DFT results

With r2SCAN with HSE06's shift, we obtain for amorphous ZrO₂-HfO₂-Nb₂O₅ (molar ratio 62.1:32.6:5.3) (remark: a learned potential made the glass) a calculated optical band gap (Tauc) of 4.487 eV and a refractive index n at λ = 633 nm of 2.190. Calculations on CsRb₂UF₆ (R3) with r2SCAN+U yield a cell volume per atom of 24.3 Å3/atom. With r2SCAN+U, we obtain for BaSr₂Mn₂Si₄O₁₄ (C2) an elastic stiffness C11 of 182 GPa, an elastic stiffness C12 of 72.2 GPa, an elastic stiffness C13 of 62.2 GPa, an elastic stiffness C22 of 215 GPa, an elastic stiffness C23 of 61.8 GPa and an elastic stiffness C33 of 175 GPa. Calculations on SrRuCoO6 (P-31m) with EV93 yield a magnetization M of 0.20 μB per atom.